Simulation summary

Crystal	Space group	Functional	Result
MgRh2Zn3	P21/m	r2SCAN meta-GGA	electric field gradient Vzz at Mg 1.92 ×10²¹ V/m²; ηQ(Mg) 0.15; magnitude of the Mg quadrupole coupling constant 9.24 MHz; highest-frequency Mg NQR line 2.76 MHz
triclinic CsHSeO₃	No. 2	r2SCAN meta-GGA	electric field gradient Vzz at Cs -4.77 ×10²¹ V/m²; ηQ(Cs) 0.98; magnitude of the Cs quadrupole coupling constant 0.395 MHz; highest-frequency Cs NQR line 0.076 MHz; electric field gradient Vzz at H 2.86 ×10²¹ V/m²; ηQ(H) 0.14